DFT (r2SCAN) predicts that Ru-99 Mossbauer data on Sc5Ru4Pd in P4/mmm has a mean isomer shift δ with respect to metallic ruthenium of -0.12 mm/s.
DFT (r2SCAN) gives Ru-99 Mossbauer data on Ru2Rh in C2/m a mean isomer shift δ with respect to metallic ruthenium of -0.01 mm/s.
DFT (r2SCAN) predicts that Ru-99 Mossbauer data on Ba20Al5Ru7O44 in Pm has a mean isomer shift δ with respect to metallic ruthenium of -0.04 mm/s.
DFT (r2SCAN) gives Ru-99 Mossbauer data on Nb4Ru5In in P4/mmm a mean isomer shift δ with respect to metallic ruthenium of -0.11 mm/s.